Computed values

PBEsol run on Ir₂Cu₂S₅O (space group P1) finished: average volume per atom = 16 Å^3/atom
r²SCAN+SOC run on Na₄US₅ (space group I4/m) finished: r2SCAN band gap with spin-orbit coupling = 0.86 eV
r²SCAN run on Ag₈As (space group I4/mmm) finished: CIELAB lightness L* = 87, CIELAB a* = 2, CIELAB b* = 3, CIELAB chroma C* = 4
r²SCAN run on La2Ni8RhAl (space group Cmmm) finished: theoretical band-gap energy = 0.0 eV